Simulation summary

MnSbO4 in #109; HSE06; highest Mn on-site moment magnitude within atom-centered spheres 3.37 μB
Zn4Au3PdCa2 in #115; r2SCAN; resistivity–mean free path product along the worst axis 19.5 ×10⁻¹⁶ Ω m²
Cu3Pt3Rh2 in #71; r2SCAN; magnitude of the Rh spin magnetic moment with spin-orbit coupling 0.81 μB
(100)-oriented CuTlF6 surface in #225; r2SCAN; γ_surf 0.6 J/m2
RbMoO5PCl in #129; r2SCAN+U and HSE06; high-frequency dielectric constant ε_∞ 2.82; ionic contribution to the dielectric constant 5.00; refractive index n 1.68; birefringence δ 0.064; sub-bandgap reflectance 0.064; optical polarizability 14.3 Å³ per formula unit
ReTi3 in #225; r2SCAN; net magnetization 0.6 μ_B/atom
CmP5 in P21/m; r2SCAN shifted to the HSE06 gap; n (E ∥ c, λ = 589 nm) 3.66; refractive index n at 589 nm for polarisation normal to (100) 3.96; refractive index n_b at 589 nm 3.96
TiCoPr2O6 in #14; r2SCAN+U; total mag. moment w/o 4f contribution 0.00 μB per formula unit
Mo3RuC2N2 in #164; MACE-MPA-0 (machine-learned potential); c44 133.8 GPa; Hill-averaged Poisson ratio 0.311; longitudinal wave speed c_L in a polycrystal 7.807 km/s; S-wave velocity of the polycrystalline material 4.090 km/s; Θ_D (elastic) 632.4 K
Sr4N2HI in #166; PBE0+SOC; c33 69.74 GPa; c44 23.49 GPa; Hill-averaged Poisson ratio 0.231; longitudinal wave speed c_L in a polycrystal 4.272 km/s; S-wave velocity of the polycrystalline material 2.528 km/s; Θ_D (elastic) 291.9 K
Mn4YSe8 in #166; r2SCAN; J_s 0.55 T; spin polarisation at the Fermi level 100 %
Rb2XeF8 in Imm2; r2SCAN; absolute value of the nuclear quadrupole coupling constant of xenon 13.7 MHz; highest Xe NQR frequency 7.43 MHz